{"formula": "Hf2Ni9Ge", "sg": "P4/mmm", "xc": "r2SCAN meta-GGA", "unit cell volume [Å³]": 144.7, "number of formula units Z": 1}
{"formula": "cubic GaSb", "xc": "PBE+D3(BJ)", "unit cell volume (8 atoms) [Å³]": 229.9}
{"formula": "HfAsBi", "sg": "#129", "xc": "r2SCAN meta-GGA", "unit cell volume [Å³]": 143.4, "number of formula units Z": 2, "volume per atom [Å³]": 23.90}
{"formula": "rock-salt InSb", "sg": "Fm-3m", "xc": "TPSS", "unit cell volume [Å³]": 227.1, "number of formula units Z": 4, "volume per atom [Å³]": 28.38}